DFT results

compound; space group; theory; unit cell volume (hexagonal axes) [Å³]; number of formula units Z
Al₈Pt₆Si; R-3, rhombohedral; MS-B86bl; 713.9; 3